Simulation summary

[DFT (PBEsol)] Hf3VN4 (space group Cmmm): volume of the unit cell (Z = 2) = 172.9 Å³